Formula & Space group & Functional & Result \\
\hline
tetragonal Pd$_{4}$CuSb$_{2}$ & P4/mmm & r2SCAN & imaginary part of the interband dielectric function at 0.5 eV 65; imaginary part of the interband dielectric function at 0.75 eV 18; imaginary part of the interband dielectric function at 1 eV 8.3; imaginary part of the interband dielectric function at 1.25 eV 4.8; imaginary part of the interband dielectric function at 1.5 eV 3.5; imaginary part of the interband dielectric function at 2 eV 5.7 \\
MgAu6In & Amm2 & r2SCAN & imaginary part of the interband dielectric function at 0.5 eV 131; imaginary part of the interband dielectric function at 0.75 eV 54; imaginary part of the interband dielectric function at 1 eV 26; imaginary part of the interband dielectric function at 1.25 eV 15; imaginary part of the interband dielectric function at 1.5 eV 9.4; imaginary part of the interband dielectric function at 2 eV 5.4 \\
monoclinic Er$_{2}$CoSi$_{2}$ & C2/m & r2SCAN & imaginary part of the interband dielectric function at 3 eV 12; imaginary part of the interband dielectric function at 5 eV 9.1 \\
monoclinic La$_{4}$PNSe$_{2}$ & P2/m & r2SCAN+rVV10 & imaginary part of the interband dielectric function at 0.5 eV 32; imaginary part of the interband dielectric function at 0.75 eV 14; imaginary part of the interband dielectric function at 1 eV 9.1; imaginary part of the interband dielectric function at 1.25 eV 5.8; imaginary part of the interband dielectric function at 1.5 eV 3.0; imaginary part of the interband dielectric function at 2 eV 1.1 \\
PdAsS & Pmn21 & r2SCAN & imaginary part of the interband dielectric function at 3 eV 14; imaginary part of the interband dielectric function at 5 eV 5.9 \\
orthorhombic Mn$_{2}$Co$_{3}$Zn & Cmmm & r2SCAN & imaginary part of the interband dielectric function at 3 eV 20; imaginary part of the interband dielectric function at 5 eV 7.7 \\
monoclinic BaSb$_{2}$As & C2/m & r2SCAN+rVV10 & imaginary part of the interband dielectric function at 0.5 eV 4.8; imaginary part of the interband dielectric function at 0.75 eV 5.1; imaginary part of the interband dielectric function at 1 eV 4.7; imaginary part of the interband dielectric function at 1.25 eV 7.0; imaginary part of the interband dielectric function at 1.5 eV 12; imaginary part of the interband dielectric function at 2 eV 13 \\
hexagonal ScZrPt$_{4}$Ga$_{2}$ & P$\bar{6}$m2 & r2SCAN & imaginary part of the interband dielectric function at 3 eV 18; imaginary part of the interband dielectric function at 5 eV 10 \\
tetragonal V$_{4}$Cr$_{5}$Al & P4/mmm & r2SCAN & imaginary part of the interband dielectric function at 3 eV 30; imaginary part of the interband dielectric function at 5 eV 9.1 \\
monoclinic BaZn$_{3}$Ge$_{2}$ & C2/m & r2SCAN & imaginary part of the interband dielectric function at 0.5 eV 43; imaginary part of the interband dielectric function at 0.75 eV 40; imaginary part of the interband dielectric function at 1 eV 30; imaginary part of the interband dielectric function at 1.25 eV 25; imaginary part of the interband dielectric function at 1.5 eV 23; imaginary part of the interband dielectric function at 2 eV 25 \\
monoclinic YAgGe$_{2}$ & P2$_{1}$/m & r2SCAN & imaginary part of the interband dielectric function at 0.5 eV 37; imaginary part of the interband dielectric function at 0.75 eV 35; imaginary part of the interband dielectric function at 1 eV 40; imaginary part of the interband dielectric function at 1.25 eV 35; imaginary part of the interband dielectric function at 1.5 eV 29; imaginary part of the interband dielectric function at 2 eV 24 \\
Ni4Pd5Ag & P4/mmm & r2SCAN & imaginary part of the interband dielectric function at 3 eV 9.8; imaginary part of the interband dielectric function at 5 eV 4.7 \\
orthorhombic Ba$_{3}$Ag$_{2}$Ga$_{9}$ & Immm & r2SCAN & imaginary part of the interband dielectric function at 0.5 eV 62; imaginary part of the interband dielectric function at 0.75 eV 42; imaginary part of the interband dielectric function at 1 eV 36; imaginary part of the interband dielectric function at 1.25 eV 34; imaginary part of the interband dielectric function at 1.5 eV 28; imaginary part of the interband dielectric function at 2 eV 26 \\
orthorhombic La$_{3}$Rh$_{2}$Sn$_{7}$ & Cmmm & r2SCAN & imaginary part of the interband dielectric function at 3 eV 15; imaginary part of the interband dielectric function at 5 eV 8.8 \\
rhombohedral Ta$_{6}$V$_{7}$ & R$\bar{3}$m & r2SCAN & imaginary part of the interband dielectric function at 3 eV 20; imaginary part of the interband dielectric function at 5 eV 13 \\
orthorhombic Y$_{6}$Cu$_{5}$Al & Cmmm & r2SCAN & imaginary part of the interband dielectric function at 0.5 eV 73; imaginary part of the interband dielectric function at 0.75 eV 51; imaginary part of the interband dielectric function at 1 eV 32; imaginary part of the interband dielectric function at 1.25 eV 17; imaginary part of the interband dielectric function at 1.5 eV 12; imaginary part of the interband dielectric function at 2 eV 9.9 \\
cubic UNi$_{4}$Sn & F$\bar{4}$3m & r2SCAN & imaginary part of the interband dielectric function at 3 eV 20; imaginary part of the interband dielectric function at 5 eV 12 \\
cubic CuGa$_{5}$O$_{8}$ & F$\bar{4}$3m & r2SCAN & imaginary part of the interband dielectric function at 3 eV 0.04; imaginary part of the interband dielectric function at 5 eV 1.9 \\
monoclinic Ca$_{2}$Ga$_{3}$Al$_{2}$ & C2/m & r2SCAN & imaginary part of the interband dielectric function at 3 eV 18; imaginary part of the interband dielectric function at 5 eV 5.4 \\
Mg5Zr & C2/m & r2SCAN & imaginary part of the interband dielectric function at 3 eV 12; imaginary part of the interband dielectric function at 5 eV 1.9 \\
monoclinic MgAu$_{2}$In & Pm & r2SCAN & imaginary part of the interband dielectric function at 3 eV 7.2; imaginary part of the interband dielectric function at 5 eV 3.6 \\
tetragonal Ba$_{4}$GaAs$_{4}$ & P4$_{2}$/nmc & r2SCAN+rVV10 & imaginary part of the interband dielectric function at 3 eV 5.8; imaginary part of the interband dielectric function at 5 eV 8.5 \\
rhombohedral Zr$_{4}$C$_{2}$Se & R$\bar{3}$m & r2SCAN & imaginary part of the interband dielectric function at 3 eV 9.4; imaginary part of the interband dielectric function at 5 eV 9.9 \\
hexagonal Sc$_{3}$Mg & P6$_{3}$/mmc & r2SCAN & imaginary part of the interband dielectric function at 3 eV 8.3; imaginary part of the interband dielectric function at 5 eV 3.6 \\